Simulation summary

Crystal  Symmetry  Case  Functional  Remark  Result
Li$_{2}$SnI$_{4}$  P$\bar{1}$  P$\bar{1}$ atomic arrangement  PET-OMAD-S+D3(BJ) (machine-learned potential)  -  shear modulus (Hill average) 10.78 GPa; Young's modulus (Hill average) 27.72 GPa; highest zone-centre vibration of the computed cell 282.1 cm⁻¹; energy relative to the C2/m order -8.224 meV/atom; Poisson's ratio (Hill average) 0.286; longitudinal speed of sound in a polycrystal 2.647 km/s
SnPt2O6  C2/m  -  SevenNet-l3i5+D3(BJ) (machine-learned potential)  -  shear modulus (Hill average) 34.95 GPa; Young's modulus (Hill average) 89.30 GPa; Poisson's ratio (Hill average) 0.277
NaFeO$_{6}$Br  P312  -  MACE-MPA-0+D3(BJ) (machine-learned potential)  doubtful: it relaxed to a cell whose proportions differ from the given one's by over 8%  shear modulus (Hill average) 23.75 GPa; Young's modulus (Hill average) 63.11 GPa; elastic constant C11 144.4 GPa; elastic constant C12 70.62 GPa; elastic constant C13 40.01 GPa; elastic constant C33 53.64 GPa
YPd$_{2}$Si  P6$_{3}$/mmc  -  PET-MAD-S 1.6 (machine-learned potential)  -  shear modulus (Hill average) 53.33 GPa; Young's modulus (Hill average) 140.9 GPa; elastic constant C11 217.9 GPa; elastic constant C12 118.0 GPa; elastic constant C13 83.34 GPa; elastic constant C33 187.2 GPa
BaCaSnP$_{2}$  Cmc2$_{1}$  -  MACE-MPA-0 (machine-learned potential)  -  shear modulus (Hill average) 19.67 GPa; Young's modulus (Hill average) 51.04 GPa; highest zone-centre vibration of the computed cell 248.6 cm⁻¹; Poisson's ratio (Hill average) 0.297; longitudinal speed of sound in a polycrystal 4.054 km/s; transverse speed of sound in a polycrystal 2.178 km/s
NaAgH3  I4/mmm  -  PET-OMat-S (machine-learned potential)  -  shear modulus (Hill average) 28.82 GPa; Young's modulus (Hill average) 74.15 GPa; elastic constant C11 94.44 GPa; elastic constant C12 42.19 GPa; elastic constant C13 36.08 GPa; elastic constant C33 102.9 GPa
Sc$_{3}$TlIn$_{2}$Te$_{6}$  C2/m  -  HSE06  -  shear modulus (Hill average) 21.79 GPa; Young's modulus (Hill average) 53.99 GPa; highest zone-centre vibration of the computed cell 240.6 cm⁻¹; energy of mixing from ScInTe2 and ScTlTe2 in the R-3m structure 0.541 meV/atom; Poisson's ratio (Hill average) 0.239; longitudinal speed of sound in a polycrystal 3.281 km/s
NbCr$_{4}$Mo$_{5}$  P4/mmm  -  PET-OMat-S (machine-learned potential)  -  shear modulus (Hill average) 91.73 GPa; Young's modulus (Hill average) 242.8 GPa; elastic constant C11 396.5 GPa; elastic constant C12 140.1 GPa; elastic constant C13 149.8 GPa; elastic constant C33 391.3 GPa
CsZnAs  P$\bar{6}$m2  -  PET-OMat-S (machine-learned potential)  -  shear modulus (Hill average) 16.01 GPa; Young's modulus (Hill average) 39.89 GPa; elastic constant C11 66.58 GPa; elastic constant C12 19.63 GPa; elastic constant C13 7.45 GPa; elastic constant C33 42.37 GPa
ZnCd3SSeTe2  Cm  -  MACE-MPA-0 (machine-learned potential)  -  shear modulus (Hill average) 15.57 GPa; Young's modulus (Hill average) 41.61 GPa; highest zone-centre vibration of the computed cell 246.0 cm⁻¹; energy of mixing from Cd4SSeTe2 and Zn4SSeTe2 in the I-42m structure 2.198 meV/atom; Poisson's ratio (Hill average) 0.336; longitudinal speed of sound in a polycrystal 3.465 km/s
MgInAlS$_{4}$  I$\bar{4}$  -  PET-OMAD-S (machine-learned potential)  -  shear modulus (Hill average) 16.30 GPa; Young's modulus (Hill average) 42.05 GPa; elastic constant C11 46.99 GPa; elastic constant C12 19.26 GPa; elastic constant C13 31.24 GPa; elastic constant C33 45.83 GPa
CaB$_{2}$O$_{4}$  Cccm  -  MACE-MPA-0 (machine-learned potential)  -  shear modulus (Hill average) 62.07 GPa; Young's modulus (Hill average) 154.9 GPa; Poisson's ratio (Hill average) 0.248; longitudinal speed of sound in a polycrystal 7.886 km/s; transverse speed of sound in a polycrystal 4.567 km/s; elastic Debye temperature 700.0 K
Ni$_{3}$Tl$_{2}$SeS  R3m  -  MACE-MPA-0 (machine-learned potential)  -  shear modulus (Hill average) 17.29 GPa; Young's modulus (Hill average) 44.00 GPa; elastic constant C11 70.54 GPa; elastic constant C12 33.02 GPa; elastic constant C13 20.48 GPa; elastic constant C33 31.95 GPa
YAgGa  C2/m  -  SevenNet-0 (machine-learned potential)  -  shear modulus (Hill average) 14.78 GPa; Young's modulus (Hill average) 41.46 GPa; Poisson's ratio (Hill average) 0.403; longitudinal speed of sound in a polycrystal 3.642 km/s; transverse speed of sound in a polycrystal 1.468 km/s; elastic Debye temperature 178.0 K
Sc$_{3}$CuAu  P2/m  -  PET-OMat-S (machine-learned potential)  -  shear modulus (Hill average) 28.54 GPa; Young's modulus (Hill average) 76.19 GPa; Poisson's ratio (Hill average) 0.335; longitudinal speed of sound in a polycrystal 4.300 km/s; transverse speed of sound in a polycrystal 2.143 km/s; elastic Debye temperature 258.9 K
CdSn$_{4}$Se$_{5}$  I4/m  -  GGA-PBEsol  -  shear modulus (Hill average) 25.39 GPa; Young's modulus (Hill average) 66.09 GPa; Poisson's ratio (Hill average) 0.302; longitudinal speed of sound in a polycrystal 3.747 km/s; transverse speed of sound in a polycrystal 1.997 km/s; elastic Debye temperature 225.3 K
Ca$_{2}$AgAu  Amm2  -  PET-OMAD-S (machine-learned potential)  -  shear modulus (Hill average) 20.74 GPa; Young's modulus (Hill average) 53.69 GPa; Poisson's ratio (Hill average) 0.294; longitudinal speed of sound in a polycrystal 3.333 km/s; transverse speed of sound in a polycrystal 1.800 km/s; elastic Debye temperature 204.7 K
SrAgBi  F$\bar{4}$3m  -  r²SCAN  -  shear modulus (Hill average) 19.73 GPa; Young's modulus (Hill average) 51.35 GPa; elastic constant C11 72.21 GPa; elastic constant C12 28.52 GPa; elastic constant C44 18.44 GPa; Poisson's ratio (Hill average) 0.301
Sr$_{2}$MnZnO$_{2}$Se$_{2}$  Cm  -  GGA-PBEsol  -  shear modulus (Hill average) 27.74 GPa; Young's modulus (Hill average) 72.22 GPa; highest zone-centre vibration of the computed cell 606.5 cm⁻¹; largest spin moment on one atom 3.578 μB; Poisson's ratio (Hill average) 0.302; longitudinal speed of sound in a polycrystal 4.431 km/s
Mg3NSb  Pm-3m  -  PET-OMAD-S (machine-learned potential)  -  shear modulus (Hill average) 57.43 GPa; Young's modulus (Hill average) 140.2 GPa; elastic constant C11 139.8 GPa; elastic constant C12 55.47 GPa; elastic constant C44 70.65 GPa; highest zone-centre vibration of the computed cell 460.0 cm⁻¹
Rb2O  Fm-3m  on the lattice of K2O  SevenNet-0 (machine-learned potential)  -  shear modulus (Hill average) 18.32 GPa; Young's modulus (Hill average) 49.07 GPa; elastic constant C11 112.3 GPa; elastic constant C12 20.35 GPa; elastic constant C44 8.78 GPa; Poisson's ratio (Hill average) 0.340
MnCu$_{4}$ZnIn$_{2}$  P4/mmm  -  MACE-MPA-0 (machine-learned potential)  doubtful: it relaxed to a cell whose proportions differ from the given one's by over 8%  shear modulus (Hill average) 27.56 GPa; Young's modulus (Hill average) 75.96 GPa; elastic constant C11 158.9 GPa; elastic constant C12 48.80 GPa; elastic constant C13 100.5 GPa; elastic constant C33 119.7 GPa
IrPt$_{2}$Ni  Pmmm  -  PET-OMat-S (machine-learned potential)  -  shear modulus (Hill average) 88.91 GPa; Young's modulus (Hill average) 238.6 GPa; Poisson's ratio (Hill average) 0.342; longitudinal speed of sound in a polycrystal 4.449 km/s; transverse speed of sound in a polycrystal 2.180 km/s; elastic Debye temperature 300.8 K
Li$_{2}$CaBr$_{4}$  C2/m  -  r²SCAN  -  shear modulus (Hill average) 7.40 GPa; Young's modulus (Hill average) 19.07 GPa; Poisson's ratio (Hill average) 0.288; longitudinal speed of sound in a polycrystal 2.847 km/s; transverse speed of sound in a polycrystal 1.552 km/s; elastic Debye temperature 168.1 K